Simulation summary

Q: What does hybrid DFT (HSE06) give for a nanosheet of ZrTeSe (remark: doubtful: it includes the strain energy of another functional's geometry)?
A: The enthalpy of mixing from the two-dimensional end members ZrTe$_2$ and ZrSe$_2$ of the same structure type is 15.62 meV per atom.